Simulation summary

crystal  space group  method  remark  result
lanthanum scandate  R-3c, No. 167  PBEsol  -  cell volume (hexagonal axes) 392.2 Å³; number of atoms in the cell 30; volume per atom 13.07 Å³
InGaAlTe4  I-4, No. 82  r2SCAN-L  doubtful: it relaxed to a cell whose proportions differ from the given one's by over 8%  cell volume (Z = 2) 484.9 Å³
Ti2CoNi  P4/mmm, No. 123  r2SCAN  -  cell volume (Z = 1) 53.44 Å³
LiCa3YMg3SeS7  Pm  r2SCAN  -  cell volume 370.6 Å³; number of formula units Z 1
MnSiB  P21/m  r2SCAN  -  cell volume 58.92 Å³; number of formula units Z 2
Te2Se  P6_3mc, No. 186  r2SCAN+D4  -  cell volume (Z = 2) 184.4 Å³
InAl4PAs4  R3m, No. 160  PET-OMat-S+D3(BJ) (machine-learned potential)  -  cell volume (hexagonal axes, 30 atoms) 698.4 Å³
lanthanum dititanate  P2_1, No. 4  PBEsol  -  cell volume (Z = 4) 549.1 Å³; volume per atom 12.48 Å³